Q: What does r²SCAN+rVV10 give for PbSnIBr₃ [Cmcm, orthorhombic]?
A: The ionization potential (IP) of the isolated layer is 6.39 eV, the monolayer electron affinity is 4.02 eV, the overall nucleus-to-nucleus thickness of the 2D sheet is 9.01 angstrom, the interlayer d-spacing of the bulk is 8.42 angstrom and the minimum interlayer atom–atom distance is 3.82 angstrom.